DFT results

2H-silicon carbide was studied in MS2, where its volume of the unit cell (4 atoms) equals 41.58 Å³ and its volume per atom equals 10.39 Å³.